DFT results

| Compound | Symmetry | Case | Method | Depairing current density Jd of the defect-free crystal [MA/cm²] |
|---|---|---|---|---|
| Hf₂AlGe₃ | Amm2 | spin-orbit: if heavy | derived from Eliashberg theory (on r2SCAN's linear response, with PBEsol's spin-orbit correction) | 0.00 |